Simulation summary

- Mo1 S2 Se4 W2 (space group P3m1): HSE06 calculated E_gap 0.7 eV
- Cs2LuScTe4 (space group R-3m), 1 + 1 superlattice: r2SCAN directionally averaged hole effective mass (harmonic mean) 0.340 m_0
- ordered Mg0.75Hg0.25S (space group Pmn2_1), Hg-on-S antisite defect (Hg_{S}), 2a site (0, 0.84, 0.11), most favorable growth conditions for the defect: r2SCAN with HSE06 band edges (remark: further charges may be stable) E_form (E_F at midgap) 2.53 eV
- Nb2 Te6 Zr1 (space group C2/m): r2SCAN+rVV10 (remark: metallic, and in good metals electrons carry most of the heat) K/μ 1.32, longitudinal sound velocity 3.06 km s⁻¹, sound velocity v_T (shear mode) 1.88 km s⁻¹, Debye-averaged speed of sound 2.07 km s⁻¹, T_D 203 K, κ_min 0.41 W/mK
- La5 Rh1 Sb2 (space group Pnma): r2SCAN+rVV10 net magnetic moment μ 0.0 μB per atom
- NbBe2 (space group Fd-3m): r2SCAN bare conduction-electron plasma energy E_p 2.96 eV, energy of the lowest plasmon mode 18.81 eV, Q_LSP (−ε′/ε″) at 633 nm 0.11, total solar absorptance of an opaque surface 36 %, visible transmittance T_vis at a film thickness of 10 nm 23 %, mean interband ε″ (800–2500 nm) 62
- Sr2YRuO6 (space group P21/c): r2SCAN shifted to the HSE06 gap calculated excess of the optical onset over the energy gap 0.52 eV, optical absorption edge at 10 μm⁻¹ (direct transitions only) 3.08 eV, direct absorption coefficient at 589 nm 0.00 per μm, ideal solar conversion efficiency of a 0.5 micron thick PV cell without phonon-assisted absorption 5.6 %
- Ba3 Fe2 O9 Rh1 (space group P-3m1): r2SCAN+SOC anisotropy constant K 0.038 MJ/m³, magneto-crystalline anisotropy energy E_MCA 0.016 meV per magnetic atom
- cubic SrTiO3: r2SCAN net magnetic moment μ 0.0 μB per atom
- (110) ordered Hf0.5Ti0.5Ru surface (space group P4/mmm): the study of adsorption in HSE06+D4 (starting from r2SCAN's structures) H* adsorption energy ΔE_ads (hybrid DFT, HSE06+D4) -1.26 eV
- Ag1 Cu1 Ge2 Te4 (space group Fmm2): r2SCAN+rVV10 average Bader volume per Ag atom 24.1 Å^3, average Bader volume per Cu atom 16.9 Å^3, average Bader volume per Ge atom 22.4 Å^3, average Bader volume per Te atom 35.5 Å^3
- Ir1 La2 Sn8 (space group P4/mmm): r2SCAN absorption cross section per unit volume of a small sphere in water from 400 to 700 nm 12 μm²/μm³, absorption cross section per unit volume of a small sphere in water from 700 to 1350 nm 2.9 μm²/μm³